Calculated properties

crystal & space group & method & result \\
\hline
ZrVN$_2$ & P$\bar{6}$m2, No. 187 & PBEsol & cell volume (Z = 1) 40.06 Å³ \\
Hf5IrGa2 & I4/mmm & PBEsol & volume of the unit cell (16 atoms) 290.6 Å³ \\
FeRh$_2$Ir & I$\bar{4}$m2, No. 119 & r2SCAN & cell volume (8 atoms) 108.3 Å³ \\
Ni$_2$N$_3$O$_3$F$_7$ & P1, No. 1 & r²SCAN+rVV10 & volume of the conventional unit cell 171.8 Å³; number of formula units Z 1; volume per atom 11.45 Å³ \\
NaGa$_4$ & I4/mmm, No. 139 & PBEsol & unit cell volume 199.0 Å³; number of formula units Z 2 \\
SrLaZr$_2$O$_6$ & I$\bar{4}$2m, No. 121 & MACE-MPA-0 (machine-learned potential) & cell volume (Z = 2) 286.3 Å³ \\
TiTaRuNi$_3$ & R3m, No. 160 & PBEsol & conventional cell volume (hexagonal axes) 233.3 Å³; number of formula units Z 3 \\
titanium trichloride (TiCl$_3$) & C2/m, No. 12 & r²SCAN+rVV10 & unit cell volume 370.7 Å³; number of atoms in the cell 16 \\